Task: estimate the r2SCAN meta-GGA result for Sr<sub>2</sub>Pa<sub>2</sub>O<sub>5</sub>Se<sub>2</sub> [I4/mmm, no. 139].
Answer: density-of-states mass of conduction electrons 8.7 m_0, conduction band effective density of states N<sub>c</sub> at 300 K 6.4e+20 cm⁻³, splitting between the lowest and second-lowest conduction bands 0.06 eV, effective mass (holes) 1.1 m_0, hole DOS effective mass 3.5 m_0 and valence band effective density of states N<sub>v</sub> at 300 K 1.7e+20 cm⁻³

Task: estimate the r2SCAN+rVV10 result for Tl<sub>2</sub>Cu<sub>2</sub>Hf<sub>3</sub>Se<sub>8</sub> [C2/m, no. 12].
Answer: C<sub>46</sub> 2.9 GPa